Computed values

SrAg2Zn4 (I4/mmm) | r²SCAN | position of the reflectivity dip: 580 nm | reflectivity at the dip: 50 %
tetragonal Mn2FePt (I-4m2) | r²SCAN | position of the reflectivity dip: 670 nm | reflectivity at the dip: 51 %
theta-CuAl2 (I4/mcm) | r²SCAN | position of the reflectivity dip: 680 nm | reflectivity at the dip: 64 %
tetragonal Y4Sc (I4/mmm) | r²SCAN | position of the reflectivity dip: 390 nm | reflectivity at the dip: 44 %
La2MgSn2 (P4/mbm) | r²SCAN | position of the reflectivity dip: 520 nm | reflectivity at the dip: 47 %
Y5Ag2Sb (I4/mcm) | r²SCAN | position of the reflectivity dip: 400 nm | reflectivity at the dip: 31 %
tetragonal Zr2TiIr9 (P4/mmm) | r²SCAN | position of the reflectivity dip: 690 nm | reflectivity at the dip: 48 %
orthorhombic Sr2IrIn (Amm2) | r²SCAN | position of the reflectivity dip: 410 nm | reflectivity at the dip: 44 %
hexagonal ErCdGa (P-62m) | r²SCAN | position of the reflectivity dip: 560 nm | reflectivity at the dip: 54 %
monoclinic Mg2Cu4Au3 (C2/m) | r²SCAN | position of the reflectivity dip: 410 nm | reflectivity at the dip: 45 %
orthorhombic Dy3Cu4Si4 (Immm) | r²SCAN | position of the reflectivity dip: 540 nm | reflectivity at the dip: 45 %
Rb2KZnF6 (I4/m) | r²SCAN | position of the reflectivity dip: 740 nm | reflectivity at the dip: 1 %
cubic Cs2AgPbF6 (Fm-3m) | r²SCAN | position of the reflectivity dip: 560 nm | reflectivity at the dip: 0.0 %
orthorhombic MgZrAgSn (Pmmm) | r²SCAN | position of the reflectivity dip: 390 nm | reflectivity at the dip: 44 %
Ti5Co (Cmcm) | r²SCAN | position of the reflectivity dip: 550 nm | reflectivity at the dip: 53 %
hexagonal TiTe2 (P63mc) | r²SCAN+rVV10 | position of the reflectivity dip: 630 nm | reflectivity at the dip: 30 %